[r2SCAN] ScCr2B6 (P6/mmm): interband ε2 (0.5 eV) = 39, interband ε2 (0.75 eV) = 36, interband ε2 (1 eV) = 29, interband ε2 (1.25 eV) = 30, interband ε2 (1.5 eV) = 27, interband ε2 (2 eV) = 19
[r2SCAN] Al2WO6 (P42/mnm): electronic permittivity = 4.49, ionic permittivity = 14.9, refractive index = 2.12, birefringence = 0.119, reflectance below the gap = 0.129, electronic polarisability = 11.1 Å³ per formula unit
[r2SCAN] FeGa2Se4 (P-42m), temp. 600 K: frequency below which heat is carried (50%) = 43 cm-1, frequency below which heat is carried (90%) = 91 cm-1
[r2SCAN] LT-zirconium(IV) molybdate (remark: signs depend on the cell's orientation): second-harmonic coefficient (d33) = -2.64 pm/V, second-harmonic coefficient (d31) = -0.48 pm/V, second-harmonic coefficient (d32) = -0.12 pm/V
[r2SCAN] SrMg9Au2 (I41/amd): electrons per atom (filled shells, Au 5d) = 9.8, band centre from the Fermi level (filled shells, Au 5d) = -4.98 eV
[LDA] BiS (bismuth monosulfide) (P-3m1), [1-100]–[0001] shear strain: +2.4%: energy relative to the unstrained cell = 1.618 meV/atom, shear stress = 0.847 GPa
[DSH] CsAgCdTe2 (I-4m2): calculated widest gap near the Fermi level = 2.097 eV, calculated gap between filled and empty levels = 2.097 eV
[r²SCAN with HSE06 band edges] BaCa(CO3)2 (P321), Ho on Ca's site, in the growth that favours it most: formation energy with Fermi level in mid gap = 0.36 eV
[r2SCAN] Y4Mg3Ag (P4/mmm): magnetisation = 0.037 T, spin polarisation at Fermi level = 2 %
[PBEsol] Ag3NbS2TeSe (Cm), biaxially strained by +2% in the (001) plane: lowest optical phonon at the zone centre (negative if imaginary) = 45.81 cm⁻¹, mean electronic relative permittivity = 6.079, long-wavelength refractive index (mean over directions) = 2.466
[r²SCAN shifted to the HSE06 gap] EuZr(BO3)2 (R-3): refractive index at 589 nm (across c) = 1.96, refractive index at 589 nm (along c) = 1.98
[r²SCAN+rVV10 and r²SCAN] In4SiS4 (Cc): strongest Raman line = 96 cm-1, strongest Raman line percent of area = 20, strongest Raman line efficiency = 11000 ×10⁻⁹ per cm per sr, total Raman efficiency = 57000 ×10⁻⁹ per cm per sr, mean electronic permittivity = 11.22
[r2SCAN] LaAsO4 (I41/a): rms displacement at 298 K (La, c) = 0.067 Å, rms displacement at 298 K (La, perpendicular to c) = 0.074 Å, rms displacement at 298 K (As, c) = 0.069 Å, rms displacement at 298 K (As, perpendicular to c) = 0.062 Å, rms displacement at 298 K (O, c) = 0.091 Å, rms displacement at 298 K (O, perpendicular to c) = 0.090 Å
[r2SCAN] Sc6CO2N3 (C2/m): reflectance (450 nm) = 25 %, reflectance (550 nm) = 23 %, reflectance (633 nm) = 18 %, reflectance (650 nm) = 17 %
[r2SCAN] Zr2TiNiPd3As4 (Pm): mean Bader charge (Zr) = 1.68 e, mean Bader charge (Ti) = 1.44 e, mean Bader charge (Ni) = -0.15 e, mean Bader charge (Pd) = -0.47 e, mean Bader charge (As) = -0.81 e
[r2SCAN] BaHf2F10 (C2/c): shear modulus = 17.4 GPa, Young's modulus = 45.7 GPa, Poisson ratio = 0.32, density = 5.75 g/cm³, hydrostatic bulk modulus = 40.2 GPa, universal anisotropy index = 3.1
[r²SCAN+rVV10] Sr(SH)2 (P-3m1): distance to the next valence band = 0.00 eV
[HSE06 with spin–orbit coupling] CuAuTeSe3 (P21/m): undoped conductivity over relaxation time (300 K) = 0.0012 ×10¹⁸ per Ω m s, undoped conductivity over relaxation time (600 K) = 0.11 ×10¹⁸ per Ω m s, undoped conductivity over relaxation time (900 K) = 0.65 ×10¹⁸ per Ω m s
[HSE06] AlTiNbO6 (P42nm): electronic permittivity = 5.03, refractive index = 2.24, birefringence = 0.147, reflectance below the gap = 0.147, electronic polarisability = 12.7 Å³ per formula unit
[r2SCAN] stannite CuZn2GaS4, temp. 600 K: lattice thermal conductivity = 6.9 W/(m K), isotopically pure lattice thermal conductivity = 7.0 W/(m K), lattice thermal conductivity in 100 nm grains = 3.4 W/(m K), lattice thermal diffusivity = 3.3 mm²/s, isochoric heat capacity = 2.11 MJ/(m³ K), heat capacity weighted anharmonic linewidth percent of frequency = 5.1
[r²SCAN+rVV10 with HSE06 band edges] C13H11ClCuN3 (Cmc21), substitutional fluorine on the chlorine site (F_{Cl}), in equilibrium with the host's decomposition products: formation energy with Fermi level in mid gap = 0.41 eV
[r2SCAN] TlSn(SO4)2 (R-3): quadrupole coupling size (S) = 4.47 MHz, highest NQR line (S) = 2.23 MHz
[PBEsol] celsian (barium aluminum silicate): density = 3.38 g/cm³, energy above competing phases = -28 meV/atom; vs measured: density 3.45 g/cm³ (celsian, monoclinic)
[r²SCAN+rVV10] NbW2MoS8 (Pmm2): elastic constant (C44) = 13.0 GPa, elastic constant (C55) = 85.3 GPa, elastic constant (C66) = 13.0 GPa